First-principles data

(001) orthorhombic PdPt2Ag12Au21 surface (Pmmm) by RPBE → adsorption energy of CO by RPBE -0.20 eV, adsorption energy of COOH by RPBE -0.08 eV, adsorption energy of CO less that of COOH by RPBE -0.12 eV